Computed values

r²SCAN predicts that Ca$_{6}$RuO$_{8}$ (Fm$\bar{3}$m) has a nearest neighbours (Ru–O) of 2.06 Å and a nearest neighbours (Ca–O) of 2.36 Å.

r²SCAN gives YMg$_{3}$Ir (P2$_{1}$/m) a mean Bader charge (Y) of 1.56 e, a mean Bader charge (Mg) of 0.81 e and a mean Bader charge (Ir) of -3.98 e.